First-principles data

r2SCAN shifted to the HSE06 gap run on ordered GeTe0.2Se0.8 (space group C2/m) finished: computed absorption onset relative to the band gap = 0.22 eV, E_onset (direct absorption, α = 10/μm) = 0.93 eV, direct contribution to the absorption coefficient at 589 nm = 130 per μm, photovoltaic efficiency limit of a 0.5 μm film from direct optical transitions = 6.7 %
r2SCAN run on AlLaPd (space group P-6m2) finished: V/N = 23.7 A^3/atom